Simulation summary

Q: What does r2SCAN give for Mg_{i} in Ta4N5 [I4/m, No. 87]?
A: The binding energy of a single interstitial Mg atom is 0.27 eV, the insertion voltage for a single Mg atom is 0.14 V, the change in cell volume induced by one extra magnesium atom is 4.5 Å^3 and the M_tot(host cell + one Mg atom) − M_tot(host cell) is 0.00 μ_B.

Task: estimate the r2SCAN result for Mg_{i} in ordered Hf0.5Zr0.5N [R-3m, No. 166].
Answer: binding energy of a single interstitial Mg atom -8.61 eV, insertion voltage for a single Mg atom -4.30 V, change in cell volume induced by one extra magnesium atom 17.7 Å^3 and M_tot(host cell + one Mg atom) − M_tot(host cell) 0.00 μ_B